[r²SCAN] CaPdIn2 (Cmcm): 4d orbital population per Pd atom (occupied states) = 9.4, barycentre of the filled part of the Pd 4d band referenced to the Fermi energy = -3.25 eV, 5s orbital population per In atom (occupied states) = 1.2, barycentre of the filled part of the In 5s band referenced to the Fermi energy = -5.74 eV, 5p orbital population per In atom (occupied states) = 2.4, barycentre of the filled part of the In 5p band referenced to the Fermi energy = -2.64 eV
[r2SCAN+rVV10] chalcopyrite LiGaTe2 (I-42d, No. 122): upper limit of the phonon spectrum = 345 cm⁻¹, highest zone-center longitudinal optical phonon frequency = 345 cm⁻¹, average phonon frequency = 168 cm⁻¹, Debye temperature ΘD based on the mean phonon frequency ⟨ω⟩ = 323 K, largest phonon DOS gap = 84 cm⁻¹, zero-point energy = 31.3 meV/atom
[r2SCAN with HSE06 band edges] BaAl(BO3)F2 (P-62c, No. 190), Si dopant on an Al site, at the allowed chemical potentials that minimize its formation energy (remark: further charges may be stable): E_form (EF at midgap) = 0.24 eV
[r2SCAN+U and HSE06] Dy2Co(SO4)2(TeO3)2 (P-1, No. 2): strongest IR peak position = 1162 cm⁻¹, band strength A of the most intense IR absorption = 2274 km/mol, sum of IR intensities = 14147 km/mol, highest LO frequency of the IR-active modes = 1228 cm⁻¹
[r2SCAN + spin-orbit coupling] Ag2GeP2 (I-42d, No. 122) (remark: The undoped crystal's own electrons and holes change the coefficient by 10 μV/K or more up to 10¹⁹ per cm³ at 300 K, up to 10¹⁹ at 600 K and up to 10²⁰ at 900 K, and the second set's often at heavier doping and lower temperature too. Those values, of which some even have their sign reversed, hang on the overlap, and on giving electrons and holes the same relaxation time. r2SCAN can close a real gap. HSE06 gives these bands a gap of 0.19 eV): σa/τ (undoped, 300 K) = 1.4 ×10¹⁸ per Ω m s, σa/τ (undoped, 600 K) = 2.7 ×10¹⁸ per Ω m s, σa/τ (undoped, 900 K) = 4.4 ×10¹⁸ per Ω m s, σc/τ (undoped, 300 K) = 2.0 ×10¹⁸ per Ω m s, σc/τ (undoped, 600 K) = 3.3 ×10¹⁸ per Ω m s, σc/τ (undoped, 900 K) = 4.6 ×10¹⁸ per Ω m s
[HSE06] CaTiSi2O7 (C2, No. 5): electronic part of the relative permittivity (εel) = 3.41, RI = 1.85, linear birefringence = 0.043, normal-incidence reflectance below the band gap = 0.089, electronic contribution to the polarizability = 13.4 Å³ per formula unit
[r2SCAN+rVV10 with HSE06 band edges] Sb2Se3(100)/BiFeO3(11-20): VBM of Sb2Se3 relative to BiFeO3 = 1.50 eV, CBM of Sb2Se3 relative to BiFeO3 = -0.54 eV
[PET-OMat-S (machine-learned potential)] NbNi2Zn3 (P4/mmm, No. 123) (remark: without LO-TO splitting): top zone-centre optical mode = 239 cm⁻¹
[HSE06 + spin-orbit coupling] ScCuSi (P-62m, No. 189): Seebeck tensor component Saa at 300 K without doping = -10 μV K⁻¹, Seebeck tensor component Saa at 600 K without doping = -15 μV K⁻¹, Seebeck tensor component Saa at 900 K without doping = -12 μV K⁻¹, thermopower S (undoped, c direction, 300 K) = -9 μV K⁻¹, thermopower S (undoped, c direction, 600 K) = -16 μV K⁻¹, thermopower S (undoped, c direction, 900 K) = -16 μV K⁻¹
[r2SCAN+rVV10] Na2Cd3Br8 (C2/m): average frequency weighted by the Na partial VDOS = 149 cm⁻¹, average frequency weighted by the Cd partial VDOS = 94 cm⁻¹, average frequency weighted by the Br partial VDOS = 99 cm⁻¹
[r2SCAN+rVV10] K2Na2Sn3S8 (C2/c, No. 15): potassium electric field gradient (Vzz) = 1.66 ×10²¹ V/m², asymmetry parameter of the electric field gradient at K = 0.87, K NQCC (absolute value) = 2.42 MHz, frequency of the uppermost K NQR line = 1.35 MHz, sodium electric field gradient (Vzz) = 1.30 ×10²¹ V/m², asymmetry parameter of the electric field gradient at Na = 0.17
[r²SCAN] MnCo3Ga4 (P4/mmm, No. 123): optical dielectric constant (real part, 633 nm) = 4.0, dielectric loss factor ε″ at 633 nm wavelength = 17
[r²SCAN] Li3CeSc2Se6 (C2/m): spin splitting between the valence band edges = 1.32 eV, opposite-spin conduction band edge above the CBM = 0.05 eV
[r²SCAN] ReB2-type RuB2 (P63/mmc, No. 194): ΔHf = -0.3 eV atom⁻¹
[r²SCAN] MnCo3 (P4/mmm, No. 123): ε2^inter(0.5 eV) = 34, ε2^inter(0.75 eV) = 26, ε2^inter(1 eV) = 30, ε2^inter(1.25 eV) = 30, ε2^inter(1.5 eV) = 27, ε2^inter(2 eV) = 22
[HSE06] 2H-AlP: theoretical energy gap = 2.7 eV [experiment: AlP (F-43m): band gap = 2.5 eV (300 K)]